DFT results

At the r2SCAN+rVV10 level, In₂SbTe (space group R3̄m) shows a unit cell volume (hexagonal axes, 12 atoms) of 342.4 Å³.